Calculated properties

We ran DFT (r2SCAN) on ZrAg4Zn5 [P4/mmm] and found that its energy above hull is 60 meV/atom, its cohesive energy is 2.55 eV/atom, its states at Fermi level is 0.34 per eV per atom, its unenhanced Sommerfeld coefficient is 8.1 mJ/(mol K²) and its density is 8.78 g/cm³. We ran DFT (r2SCAN) on CaRuIrP2 [I-4m2] and found that its energy above hull is 53 meV/atom, its cohesive energy is 5.43 eV/atom, its states at Fermi level is 0.28 per eV per atom, its unenhanced Sommerfeld coefficient is 3.35 mJ/(mol K²), its density is 8.25 g/cm³ and its formation energy with spin-orbit coupling is -0.963 eV/atom. We ran DFT (r2SCAN) on CrMn3As4 [P2/m] and found that its energy above hull is 6 meV/atom, its cohesive energy is 3.52 eV/atom, its states at Fermi level is 0.42 per eV per atom, its unenhanced Sommerfeld coefficient is 7.92 mJ/(mol K²) and its density is 6.16 g/cm³. We ran DFT (r2SCAN) on Zr4Mo2Ga3C3 [C2/c] and found that its energy above hull is 26 meV/atom, its cohesive energy is 6.13 eV/atom, its states at Fermi level is 0.32 per eV per atom, its unenhanced Sommerfeld coefficient is 9.0 mJ/(mol K²) and its density is 7.26 g/cm³. We ran DFT (r2SCAN) on Nb3RhIr2 [P4/mmm] and found that its energy above hull is 21 meV/atom, its cohesive energy is 7.04 eV/atom, its states at Fermi level is 0.78 per eV per atom, its unenhanced Sommerfeld coefficient is 10.98 mJ/(mol K²), its density is 13.44 g/cm³ and its formation energy with spin-orbit coupling is -0.541 eV/atom. We ran DFT (r2SCAN) on AgIn4Ga2 [Cc] and found that its energy above hull is 66 meV/atom, its cohesive energy is 2.55 eV/atom, its states at Fermi level is 0.36 per eV per atom, its unenhanced Sommerfeld coefficient is 5.95 mJ/(mol K²) and its density is 7.02 g/cm³. We ran DFT (r2SCAN) on V2RuRh [Amm2] and found that its energy above hull is 22 meV/atom, its cohesive energy is 5.63 eV/atom, its states at Fermi level is 0.61 per eV per atom, its unenhanced Sommerfeld coefficient is 5.76 mJ/(mol K²) and its density is 9.43 g/cm³. We ran DFT (r2SCAN) on Hf2ReRh [Fm-3m] and found that its energy above hull is 25 meV/atom, its cohesive energy is 7.15 eV/atom, its states at Fermi level is 0.20 per eV per atom, its unenhanced Sommerfeld coefficient is 1.88 mJ/(mol K²), its density is 15.57 g/cm³ and its formation energy with spin-orbit coupling is -0.717 eV/atom.